Sr2PdGe2O7 [C2/c, No. 15] (compare: mixture) was studied in RPBE, where its DFT-RPBE band gap energy Eg equals 1.84 eV.